Formula  Space group  Theory  Result
tetragonal ZnNdSbO  P4/nmm  MACE-MPA-0 (machine-learned potential)  cell volume V (8 atoms) 168.6 Å³
monoclinic Pt4Zr4SiGe3  Pm  HSE06  cell volume V 201.6 Å³; number of formula units Z 1